First-principles data

Formula & Space group & Functional & Unit-cell volume (72 atoms) [Å³] \\
\hline
PdTi₁₁O₂₄ & C222 & HSE06 & 815.8 \\